{"compound": "PbSi5", "space_group": "P2/m", "method": "GGA-PBE", "unit cell volume [Å³]": 277.5, "number of atoms in the cell": 12}
{"compound": "Ga3PAs2", "space_group": "Pm", "method": "r²SCAN", "cell volume V [Å³]": 262.4, "number of formula units Z": 2}
{"compound": "Co16Ir4Al3Ti", "space_group": "P-43m", "method": "r²SCAN", "remark": "doubtful", "cell volume V (Z = 1) [Å³]": 288.8}
{"compound": "PdCl2", "space_group": "C2/m", "method": "vdW-DF2", "remark": "doubtful: it relaxed to a cell whose proportions differ from the given one's by over 8%", "volume of the conventional unit cell (Z = 2) [Å³]": 156.9, "volume per atom [Å³]": 26.15}
{"compound": "In2GaAsSb2", "space_group": "Cm", "method": "PET-OMat-S (machine-learned potential)", "unit-cell volume [Å³]": 383.1, "number of formula units Z": 2}
{"compound": "B2 TiRu", "space_group": "Pm-3m", "method": "optB86b-vdW", "unit-cell volume [Å³]": 28.67, "number of formula units Z": 1, "volume per atom [Å³]": 14.34}
{"compound": "Cu2Y2SeS3", "space_group": "P-1", "method": "r²SCAN", "volume of the unit cell [Å³]": 306.6, "number of atoms in the cell": 16}
{"compound": "CoFe3", "space_group": "Pm-3m", "method": "LAK", "remark": "doubtful", "unit cell volume (4 atoms) [Å³]": 41.54}
{"compound": "Y2Al3BN6", "space_group": "Cm", "method": "r²SCAN", "unit cell volume [Å³]": 287.8, "number of atoms in the cell": 24, "volume per atom [Å³]": 11.99}
{"compound": "LiZr", "space_group": "Pm-3m", "method": "r²SCAN", "cell volume V (Z = 1) [Å³]": 38.08}
{"compound": "Rb2K5O2Br3", "space_group": "I4/mmm", "method": "r2SCAN+rVV10", "cell volume V [Å³]": 722.4, "number of formula units Z": 2}
{"compound": "Sc5Lu3Te", "space_group": "P-62m", "method": "r²SCAN", "unit-cell volume (Z = 1) [Å³]": 233.2, "volume per atom [Å³]": 25.91}
{"compound": "MgCa2Si2O7", "space_group": "P-421m", "method": "r2SCAN+D4", "cell volume V [Å³]": 302.2, "number of atoms in the cell": 24}
{"compound": "ZrScBa2O6", "space_group": "Fm-3m", "method": "HSE", "cell volume (40 atoms) [Å³]": 587.0, "volume per atom [Å³]": 14.67}
{"compound": "AgSbS2", "space_group": "P4122", "method": "r²SCAN", "conventional cell volume [Å³]": 357.9, "number of atoms in the cell": 16, "volume per atom [Å³]": 22.37}
{"compound": "MgTaIrZn", "space_group": "F-43m", "method": "optPBE-vdW", "unit-cell volume (16 atoms) [Å³]": 255.6}
{"compound": "InAg2LaO2Se2", "space_group": "P4mm", "method": "r²SCAN", "unit cell volume [Å³]": 152.3, "number of formula units Z": 1}
{"compound": "Lu2Ir3Si5", "space_group": "Ibam", "method": "r²SCAN", "unit-cell volume (40 atoms) [Å³]": 645.2}
{"compound": "SnHf3H", "space_group": "Pm-3m", "method": "LDA", "unit cell volume (Z = 1) [Å³]": 82.20, "volume per atom [Å³]": 16.44}
{"compound": "Ca3AsClBr2", "space_group": "P4/mmm", "method": "GGA-PBEsol", "unit-cell volume (7 atoms) [Å³]": 195.3}
{"compound": "AlFe3Na4O8", "space_group": "P1", "method": "r²SCAN", "volume of the conventional unit cell [Å³]": 211.0, "number of atoms in the cell": 16, "volume per atom [Å³]": 13.19}
{"compound": "ReK3H6", "space_group": "Fm-3m", "method": "r²SCAN", "conventional cell volume (Z = 4) [Å³]": 624.0}
{"compound": "Na3Li2Cl5", "space_group": "C2/m", "method": "GGA-PBE", "conventional cell volume [Å³]": 413.6, "number of formula units Z": 2}
{"compound": "InFeBa2O6", "space_group": "P4/mmm", "method": "r2SCAN+U", "unit cell volume (10 atoms) [Å³]": 137.4}